Calculations on rhombohedral B4C in R-3m with optB86b-vdW yield a longitudinal sound speed of 13.6 km s⁻¹, a transverse acoustic velocity of 8.39 km s⁻¹ and a θ_D of 1407 K. As measured, it has a longitudinal speed of sound of 14500 m/s (ceramic, sintered, typical value), a transverse speed of sound of 8900 m/s, or 8.9 km/s (300 K) and a Debye temperature of 1370 K (calorimetric).